Computed values

## CuInSiTe$_4$ (I$\bar{4}$), temperature: 900, bands: hse06, carriers: electrons, doping: 19
strained cells' stresses (r2SCAN) results
longitudinal elastic stiffness given to AMSET: 62 GPa